DFT results

At the r²SCAN with independent particles and HSE06's gap, where absorption reaches 1 per μm level, KLi2TaO4 [Ama2] (gap: HSE06, wavelength: 589, thickness: 500) (remark: by direct transitions alone, 0.79 eV above the indirect gap) shows a photon energy at which the absorption coefficient reaches 1 μm⁻¹ of 6.74 eV.
According to r²SCAN with independent particles and HSE06's gap, where absorption reaches 1 per μm, CaLiC2N [Cm] (gap: HSE06, wavelength: 589, thickness: 500) (remark: by direct transitions alone, 0.30 eV above the indirect gap) has a photon energy at which the absorption coefficient reaches 1 μm⁻¹ of 3.52 eV.